DFT results

PBE0 gives Cl on O's site in monoclinic ZrO2 (P21/c) a charge-state transition level (1+/0) referenced to the VBM of 5.26 eV and a charge-state transition level (0/1-) referenced to the VBM of 5.52 eV.
hybrid DFT (HSE06) gives a Li substitutional on Sr (LiSr) in SrSnSi3O9 (P-6c2) (remark: further charges may be stable) a charge-state transition level (0/1-) referenced to the VBM of 0.76 eV and a charge-state transition level (0/1-) under the CBM of 4.97 eV.
r²SCAN with HSE06 band edges predicts that an Al interstitial (Al_i) in zinc-blende Ge0.5Si0.5 has a charge-state transition level (1+/0) referenced to the VBM of 1.07 eV and a charge-state transition level (1+/0) under the CBM of 0.02 eV.
hybrid DFT (HSE06) gives a Cl substitutional on O (ClO) in glassy HfSiO4 (arithmetic mean over sites) (remark: this method failed its lab check; a learned potential made the glass) a charge-state transition level (1+/0) referenced to the VBM of 4.94 eV and a charge-state transition level (1+/0) under the CBM of 1.00 eV.
r²SCAN with HSE06 band edges gives antisite P on the Se sublattice (PSe) in Ga5P3Se3 (Pmm2) (2h site at (0.5, 0.34, 0.73)) (remark: further charges may be stable) a charge-state transition level (0/1-) referenced to the VBM of 0.38 eV and a charge-state transition level (0/1-) under the CBM of 1.22 eV.
r²SCAN+rVV10 with HSE06 band edges predicts that a Ta substitutional on Zr (TaZr) in 1T-zirconium disulfide has a charge-state transition level (1+/0) referenced to the VBM of 1.38 eV and a charge-state transition level (1+/0) under the CBM of 0.30 eV.
DD-RSH-CAM predicts that a vacant As site (VAs) in CuAu-ordered In0.5Al0.5As (P-4m2) (remark: further charges may be stable) has a charge-state transition level (1+/1-) referenced to the VBM of 1.25 eV and a charge-state transition level (1+/1-) under the CBM of 0.42 eV.
r²SCAN with HSE06 band edges predicts that a Ni substitutional on Mg (NiMg) in ordered Mg0.25Zn0.75Se (I-42m) has a charge-state transition level (1+/0) referenced to the VBM of 0.42 eV, a charge-state transition level (1+/0) under the CBM of 2.25 eV, a charge-state transition level (0/1-) referenced to the VBM of 2.07 eV and a charge-state transition level (0/1-) under the CBM of 0.60 eV.